{"formula": "tetragonal AlAm2TaO6", "sg": "I4/m", "xc": "DFT-r2SCAN", "remark": "has imaginary modes", "minimum phonon frequency (negative if imaginary) [cm^-1]": -58, "maximum phonon wavenumber [cm^-1]": 797}
{"formula": "tetragonal Ba2SrZr2O7", "sg": "I4/mmm", "xc": "DFT-r2SCAN", "remark": "has imaginary modes", "minimum phonon frequency (negative if imaginary) [cm^-1]": -111, "maximum phonon wavenumber [cm^-1]": 818, "zone-center wavenumber νLO of the highest longitudinal mode [cm^-1]": 763}
{"formula": "monoclinic BaAlSbSe4", "sg": "P21/m", "xc": "r2SCAN+rVV10", "remark": "has imaginary modes", "minimum phonon frequency (negative if imaginary) [cm^-1]": -26, "maximum phonon wavenumber [cm^-1]": 423, "zone-center wavenumber νLO of the highest longitudinal mode [cm^-1]": 423}
{"formula": "YNiO3", "sg": "Pnma", "xc": "r2SCAN+U", "remark": "has imaginary modes", "minimum phonon frequency (negative if imaginary) [cm^-1]": -232}
{"formula": "monoclinic Sr7W4O19", "sg": "C2/m", "xc": "DFT-r2SCAN", "remark": "has imaginary modes", "minimum phonon frequency (negative if imaginary) [cm^-1]": -57, "maximum phonon wavenumber [cm^-1]": 889}
{"formula": "monoclinic CoPd2F9", "sg": "C2", "xc": "r2SCAN+U", "remark": "has imaginary modes", "minimum phonon frequency (negative if imaginary) [cm^-1]": -130}
{"formula": "tetragonal Sr2BiGaO6", "sg": "I4/m", "xc": "DFT-r2SCAN", "remark": "has imaginary modes", "minimum phonon frequency (negative if imaginary) [cm^-1]": -56, "maximum phonon wavenumber [cm^-1]": 711}
{"formula": "orthorhombic BaLa2CrO5", "sg": "Immm", "xc": "r2SCAN+U", "remark": "has imaginary modes", "minimum phonon frequency (negative if imaginary) [cm^-1]": -159}
{"formula": "rhombohedral BaSbO3", "sg": "R-3", "xc": "DFT-r2SCAN", "remark": "has imaginary modes", "minimum phonon frequency (negative if imaginary) [cm^-1]": -97, "maximum phonon wavenumber [cm^-1]": 638}
{"formula": "MgGeSe3", "sg": "P21/m", "xc": "r2SCAN+rVV10", "remark": "has imaginary modes", "minimum phonon frequency (negative if imaginary) [cm^-1]": -22, "maximum phonon wavenumber [cm^-1]": 343, "zone-center wavenumber νLO of the highest longitudinal mode [cm^-1]": 343}
{"formula": "cubic Zr6Pd7Ga16", "sg": "Fm-3m", "xc": "DFT-r2SCAN", "remark": "has imaginary modes", "minimum phonon frequency (negative if imaginary) [cm^-1]": -44, "maximum phonon wavenumber [cm^-1]": 254}
{"formula": "orthorhombic LaYO3", "sg": "Pnma", "xc": "DFT-r2SCAN", "remark": "has imaginary modes", "minimum phonon frequency (negative if imaginary) [cm^-1]": -15, "maximum phonon wavenumber [cm^-1]": 612, "zone-center wavenumber νLO of the highest longitudinal mode [cm^-1]": 612}
{"formula": "tetragonal Li2IrF6", "sg": "P42/mnm", "xc": "DFT-r2SCAN", "remark": "has imaginary modes", "minimum phonon frequency (negative if imaginary) [cm^-1]": -309, "maximum phonon wavenumber [cm^-1]": 638, "zone-center wavenumber νLO of the highest longitudinal mode [cm^-1]": 635}
{"formula": "tetragonal ZrTiO4", "sg": "I41/a", "xc": "DFT-r2SCAN", "remark": "has imaginary modes", "minimum phonon frequency (negative if imaginary) [cm^-1]": -44, "maximum phonon wavenumber [cm^-1]": 840, "zone-center wavenumber νLO of the highest longitudinal mode [cm^-1]": 839}
{"formula": "hexagonal NaLiCO3", "sg": "P-62m", "xc": "DFT-r2SCAN", "remark": "has imaginary modes", "minimum phonon frequency (negative if imaginary) [cm^-1]": -58, "maximum phonon wavenumber [cm^-1]": 1589, "zone-center wavenumber νLO of the highest longitudinal mode [cm^-1]": 1589}
{"formula": "monoclinic CaYO2(O2)", "sg": "Cm", "xc": "DFT-r2SCAN", "remark": "has imaginary modes", "minimum phonon frequency (negative if imaginary) [cm^-1]": -33}
{"formula": "trigonal SrNb2O6", "sg": "P-31m", "xc": "DFT-r2SCAN", "remark": "has imaginary modes", "minimum phonon frequency (negative if imaginary) [cm^-1]": -104, "maximum phonon wavenumber [cm^-1]": 749}
{"formula": "tetragonal InF", "sg": "P4/nmm", "xc": "r2SCAN+rVV10", "remark": "has imaginary modes", "minimum phonon frequency (negative if imaginary) [cm^-1]": -59}
{"formula": "hexagonal WSe2", "sg": "P-6m2", "xc": "r2SCAN+rVV10", "remark": "has imaginary modes", "minimum phonon frequency (negative if imaginary) [cm^-1]": -8, "maximum phonon wavenumber [cm^-1]": 310}
{"formula": "monoclinic BaCuGaF6", "sg": "C2", "xc": "DFT-r2SCAN", "remark": "has imaginary modes", "minimum phonon frequency (negative if imaginary) [cm^-1]": -44, "maximum phonon wavenumber [cm^-1]": 549, "zone-center wavenumber νLO of the highest longitudinal mode [cm^-1]": 548}
{"formula": "hexagonal Zr3Al3C5", "sg": "P63/mmc", "xc": "DFT-r2SCAN", "remark": "has imaginary modes", "minimum phonon frequency (negative if imaginary) [cm^-1]": -53, "maximum phonon wavenumber [cm^-1]": 816}
{"formula": "Cs2Pt3NpS6", "sg": "Fmmm", "xc": "r2SCAN+rVV10", "remark": "has imaginary modes", "minimum phonon frequency (negative if imaginary) [cm^-1]": -51, "maximum phonon wavenumber [cm^-1]": 377}
{"formula": "1T-TiSe2", "xc": "r2SCAN+rVV10", "remark": "has imaginary modes", "minimum phonon frequency (negative if imaginary) [cm^-1]": -46}
{"formula": "orthorhombic Na5MoO4N", "sg": "Cmcm", "xc": "DFT-r2SCAN", "remark": "has imaginary modes", "minimum phonon frequency (negative if imaginary) [cm^-1]": -40, "maximum phonon wavenumber [cm^-1]": 987, "zone-center wavenumber νLO of the highest longitudinal mode [cm^-1]": 987}